Computed values

the copper tantalum fluoride CuTaF6 (No. 12) was studied in r2SCAN with spin–orbit coupling, where its r2SCAN gap with SOC equals 1.66 eV.